Calculated properties

r²SCAN+U gives Cu3MnRh4O9 [P-6m2] a unit-cell volume (Z = 1) of 196.0 Å³ and a volume per atom of 11.53 Å³. r²SCAN+rVV10 gives AgCu2PS4 [Pmn21] a unit-cell volume (Z = 2) of 291.4 Å³. r²SCANh predicts that Zn8GaAl15O32 [R-3m] has a unit-cell volume (hexagonal axes) of 1579 Å³, a number of atoms in the cell of 168 and a volume per atom of 9.400 Å³. GFN1-xTB (tight binding) predicts that WNbS2Se2 [P-6m2] has a unit cell volume of 104.2 Å³ and a number of atoms in the cell of 6. r²SCAN gives IrAl2 [Pnma] a cell volume V (Z = 4) of 177.0 Å³. r²SCAN gives Cu3Al7O12 [P-31m] a cell volume V (Z = 1) of 208.8 Å³ and a volume per atom of 9.490 Å³. PET-OMat-S (machine-learned potential) predicts that SrAgBi [P-6m2] has a unit cell volume (3 atoms) of 95.71 Å³ and a volume per atom of 31.90 Å³. PBEsol predicts that Zr4RuPd [P4/mmm] has a cell volume V of 113.4 Å³ and a number of atoms in the cell of 6. PBEsol gives SrRh3O6 [P21/m] a unit cell volume of 547.6 Å³ and a number of formula units Z of 4. PBEsol gives SrPdP [P63/mmc] a cell volume V (6 atoms) of 128.8 Å³. r²SCAN+U gives orthoferrite SmFeO3 [Pnma] a unit cell volume of 233.8 Å³ and a number of formula units Z of 4. LDA gives rhombohedral graphite (C) [R-3m] (remark: doubtful: the pseudopotential, basis or grid may have caused an error) a unit-cell volume (hexagonal axes, 6 atoms) of 50.19 Å³. r²SCAN predicts that LiAcNbN3 [C2/c] has a unit cell volume of 335.3 Å³ and a number of atoms in the cell of 24. PET-OMAD-S (machine-learned potential) gives CuNb2Sb3 [P-4m2] a conventional cell volume (Z = 1) of 115.7 Å³ and a volume per atom of 19.28 Å³. PBEsol predicts that FrCdAs [P-6m2] has a conventional cell volume (Z = 1) of 104.7 Å³. r²SCAN predicts that Y2CI [P63/mmc] has a cell volume V (8 atoms) of 181.8 Å³ and a volume per atom of 22.72 Å³. r²SCAN gives VW8 [I4/mmm] a unit cell volume (18 atoms) of 281.3 Å³. CAM-B3LYP gives BaSr2CoSi2O8 [P-3m1] (remark: doubtful: the result may have an error that comes from the set-up or the analysis) a cell volume of 186.3 Å³, a number of formula units Z of 1 and a volume per atom of 13.31 Å³. MS1 gives WCo2Ni [P4/mmm] a conventional cell volume (Z = 1) of 45.14 Å³ and a volume per atom of 11.28 Å³. PBE+D3(BJ) predicts that TaW2MoSe8 [Pmm2] has a cell volume V (Z = 1) of 241.6 Å³. MACE-MPA-0 (machine-learned potential) predicts that RuIr [Pmma] has a volume of the conventional unit cell of 56.35 Å³ and a number of atoms in the cell of 4. r²SCANh gives indium tantalate [Pnc2] a cell volume of 144.1 Å³ and a number of formula units Z of 2. PBEsol+SOC predicts that VMo [Fd-3m] has a unit cell volume of 225.7 Å³, a number of formula units Z of 8 and a volume per atom of 14.11 Å³. PET-OMat-S (machine-learned potential) predicts that AuNiIn [F-43m] has a cell volume (Z = 4) of 237.9 Å³. PBEsol gives PtBe2 [I4/mmm] a volume of the conventional unit cell of 61.74 Å³ and a number of atoms in the cell of 6. optB86b-vdW predicts that germanium tetrafluoride [I4/mmm] has a unit cell volume of 120.3 Å³ and a number of formula units Z of 2. PBEsol predicts that Ca2PtLi [Cm] has a cell volume of 214.3 Å³, a number of formula units Z of 2 and a volume per atom of 26.78 Å³. r²SCAN+rVV10 gives LiV2I6 [Fdd2] a unit-cell volume (72 atoms) of 2319 Å³. CHGNet 0.3.0+D3(BJ) (machine-learned potential) gives Ca2TiSnO6 [P4/mmm] a conventional cell volume of 123.6 Å³ and a number of atoms in the cell of 10. PBEsol gives MnRuSi4 [P4/mmm] a cell volume V (Z = 1) of 80.55 Å³ and a volume per atom of 13.42 Å³. r²SCAN gives Zr4Au4AlGa3 [P-43m] a conventional cell volume of 246.6 Å³ and a number of formula units Z of 1. r²SCAN predicts that SmCoGe2 [Cmcm] has a conventional cell volume of 288.0 Å³ and a number of formula units Z of 4.